Simulation summary

formula, space group, case, method, result
RbNaPb2As2, P3m1, at 300 K, r²SCAN+rVV10, cubic forces at classical thermal displacements percent of harmonic 21; four phonon percent of heat carrying phonons scattering 17; tunnelling percent of conductivity 5
Sn3W(PO4)6, R3, at T = 300 K, r²SCAN, cubic forces at classical thermal displacements percent of harmonic 13
SrFeTeO6, C2, at 600 K, r²SCAN+U, cubic forces at classical thermal displacements percent of harmonic 21; four phonon percent of heat carrying phonons scattering 9; tunnelling percent of conductivity 11
paratellurite (tellurium dioxide), -, at T = 300 K, r²SCAN, cubic forces at classical thermal displacements percent of harmonic 15; four phonon percent of heat carrying phonons scattering 7; tunnelling percent of conductivity 11
NaBa3NbO6, R-3c, at T = 300 K, r²SCAN, cubic forces at classical thermal displacements percent of harmonic 18; four phonon percent of heat carrying phonons scattering 6; tunnelling percent of conductivity 10
Ca2TaN3, Cmc2_1, at T = 600 K, r²SCAN, cubic forces at classical thermal displacements percent of harmonic 20; four phonon percent of heat carrying phonons scattering 6; tunnelling percent of conductivity 5
K6Pb2O5, P-1, at T = 300 K, r²SCAN, cubic forces at classical thermal displacements percent of harmonic 25; four phonon percent of heat carrying phonons scattering 8; tunnelling percent of conductivity 22
ZrIrSb, F-43m, at T = 300 K, r²SCAN, cubic forces at classical thermal displacements percent of harmonic 12; four phonon percent of heat carrying phonons scattering 6; tunnelling percent of conductivity 0.00
NiGaCr4Se8, F-43m, at T = 600 K, r²SCAN, cubic forces at classical thermal displacements percent of harmonic 26; four phonon percent of heat carrying phonons scattering 12; tunnelling percent of conductivity 5
NaLi2AsO4, Pmn21, at 300 K, r²SCAN, cubic forces at classical thermal displacements percent of harmonic 19; four phonon percent of heat carrying phonons scattering 11; tunnelling percent of conductivity 8
ScAlTeO6, P-31c, at 600 K, r²SCAN, cubic forces at classical thermal displacements percent of harmonic 17; four phonon percent of heat carrying phonons scattering 5; tunnelling percent of conductivity 8
LaGeS3, P2_1/c, at T = 300 K, r²SCAN, cubic forces at classical thermal displacements percent of harmonic 18; four phonon percent of heat carrying phonons scattering 6; tunnelling percent of conductivity 11